Computed values

| Crystal | Symmetry | Functional | Spin magnetization μ₀M [T] |
|---|---|---|---|
| Co3Pt5 | P4/mmm | r²SCAN + spin-orbit coupling | 0.84 |
| V6FeCo | P4/mmm | r²SCAN + spin-orbit coupling | 0.09 |